AlMnTe$_{4}$ (space group #10) by rev-vdW-DF2 (remark: other calculations of this phase find no net moment) => total magnetic moment 2.65 μB/formula unit
MnPRb (space group #129) by HSE (remark: other calculations of this phase find no net moment) => total magnetic moment 3.77 μB per formula unit
GdO$_{9}$Sb$_{3}$ (space group #11) by r²SCAN => total spin moment per formula unit 0.00 μB
MnMoP$_{2}$ (space group #164) by revPBE (remark: another spin order may be lower) => total spin moment 1.61 μB per formula unit